monoclinic MgGe2VO6 [P2_1/c, monoclinic]; r2SCAN+U; elastic constant (C11): 214 GPa; elastic constant (C12): 93.4 GPa; elastic constant (C13): 97.4 GPa; elastic constant (C22): 177 GPa; elastic constant (C23): 77.3 GPa; elastic constant (C33): 185 GPa
orthorhombic InSbSe3 [Cmc2_1, orthorhombic]; r2SCAN+rVV10 (remark: elastically unstable); elastic constant (C44): -6.2 GPa; elastic constant (C55): 28.2 GPa; elastic constant (C66): 17.6 GPa
rhombohedral Mg2Au4GaSn [R-3m, rhombohedral]; r²SCAN (remark: elastically unstable); elastic constant (C11): 125 GPa; elastic constant (C12): 82.1 GPa; elastic constant (C13): 76.6 GPa; elastic constant (C33): 98.6 GPa; elastic constant (C44): 4.2 GPa; elastic constant (C14): -13.3 GPa
Ba2Zn [C2/m]; r²SCAN; elastic constant (C46): -0.8 GPa
rhombohedral Ca3Ag2Al7 [R-3m, rhombohedral]; r²SCAN; elastic constant (C11): 128 GPa; elastic constant (C12): 36.0 GPa; elastic constant (C13): 38.1 GPa; elastic constant (C33): 147 GPa; elastic constant (C44): 45.7 GPa; elastic constant (C14): -3.2 GPa
monoclinic Pd2Cu2Zn3 [C2/m, monoclinic]; r²SCAN; elastic constant (C11): 221 GPa; elastic constant (C12): 134 GPa; elastic constant (C13): 95.9 GPa; elastic constant (C22): 208 GPa; elastic constant (C23): 120 GPa; elastic constant (C33): 218 GPa
triclinic BaCr2(P2O7)2 [P-1, triclinic]; r2SCAN+U; elastic constant (C44): 45.8 GPa; elastic constant (C55): 39.0 GPa; elastic constant (C66): 53.9 GPa; elastic constant (C14): -1.2 GPa; elastic constant (C15): 6.8 GPa; elastic constant (C16): 5.8 GPa
tetragonal Ba3SrMg4 [P4/mmm, tetragonal]; r²SCAN; elastic constant (C11): 24.4 GPa; elastic constant (C12): 13.9 GPa; elastic constant (C13): 13.7 GPa; elastic constant (C33): 25.4 GPa; elastic constant (C44): 18.0 GPa; elastic constant (C66): 19.5 GPa
rhombohedral Mg2FeIrO6 [R3, rhombohedral]; r2SCAN+U; elastic constant (C11): 308 GPa; elastic constant (C12): 133 GPa; elastic constant (C13): 123 GPa; elastic constant (C33): 268 GPa; elastic constant (C44): 87.5 GPa; elastic constant (C14): 5.2 GPa
Zn2NF [Pna21]; r²SCAN; elastic constant (C11): 101 GPa; elastic constant (C12): 34.8 GPa; elastic constant (C13): 41.3 GPa; elastic constant (C22): 39.7 GPa; elastic constant (C23): 33.8 GPa; elastic constant (C33): 62.4 GPa
trigonal Ba3Fe2PdO9 [P-3m1, trigonal]; r2SCAN+U; elastic constant (C11): 265 GPa; elastic constant (C12): 91.2 GPa; elastic constant (C13): 72.0 GPa; elastic constant (C33): 264 GPa; elastic constant (C44): 75.9 GPa; elastic constant (C14): 17.4 GPa
monoclinic PdAu6In2 [C2/m, monoclinic]; r²SCAN; elastic constant (C46): 12.2 GPa
monoclinic La2SiO4(CN2) [P2_1/c, monoclinic]; r²SCAN; elastic constant (C44): 31.9 GPa; elastic constant (C55): 37.3 GPa; elastic constant (C66): 40.5 GPa; elastic constant (C15): 1.1 GPa; elastic constant (C25): -4.3 GPa; elastic constant (C35): -18.5 GPa
Nb5CrRu4 [P4/mmm]; r²SCAN; elastic constant (C11): 393 GPa; elastic constant (C12): 151 GPa; elastic constant (C13): 170 GPa; elastic constant (C33): 335 GPa; elastic constant (C44): 66.3 GPa; elastic constant (C66): 68.1 GPa
orthorhombic VRhPt [Cmcm, orthorhombic]; r²SCAN; elastic constant (C11): 442 GPa; elastic constant (C12): 182 GPa; elastic constant (C13): 176 GPa; elastic constant (C22): 443 GPa; elastic constant (C23): 189 GPa; elastic constant (C33): 434 GPa
tetragonal ZnV2Se4 [I4_1/amd, tetragonal]; r²SCAN; elastic constant (C11): 111 GPa; elastic constant (C12): 42.2 GPa; elastic constant (C13): 58.8 GPa; elastic constant (C33): 124 GPa; elastic constant (C44): 33.7 GPa; elastic constant (C66): 20.9 GPa